Calculated properties

| Compound | Space group | Theory | Calculated density [g/cm^3] |
|---|---|---|---|
| Mn2V3O8 | Cm | r²SCAN+U | 4.33 |